Q: What does r2SCAN with HSE06 band edges give for a Si_N center in In2(CN2)3 [R-3c] (chemical potentials set by the host's decomposition products) (remark: further charges may be stable)?
A: The formation energy with Fermi level at valence band top (charge +3) is 0.72 eV, the formation energy with Fermi level at valence band top (charge +2) is 3.48 eV, the formation energy with Fermi level at valence band top (charge +1) is 4.76 eV, the formation energy with Fermi level at valence band top (charge 0) is 6.97 eV and the formation energy with Fermi level at valence band top (charge -1) is 9.02 eV.

Task: estimate the AM05 result for Nb3P2 [P4/mbm].
Answer: density of states within about 0.2 eV of the Fermi level 0.655 states/eV per atom